Calculated properties

With SevenNet-0 (machine-learned potential), we obtain for ZrTi2TaN4 (P2/m) (remark: without LO-TO splitting) a highest zone-center phonon of 524 cm⁻¹.